MnWO3F2 (Cmcm)
functional: r2SCAN+U and HSE06
highest polar longitudinal frequency: 1026 cm-1